Compound, Space group, Case, Theory, Remark, Result
Rb4LiSc2CuP4, I222, (010) surface, "HSE06, as a correction to r2SCAN+rVV10", -, "surface ionization potential from the HSE06 hybrid functional 1.19 eV; EA (HSE06, most stable surface) -0.39 eV"
Mo2O8PbTl2 (0001), R-3m, -, "HSE06, as a correction to r2SCAN+rVV10", the crystal distorts in a learned potential, surface ionization potential from the HSE06 hybrid functional 6.01 eV; surface electron affinity (EA) from the HSE06 hybrid functional 1.84 eV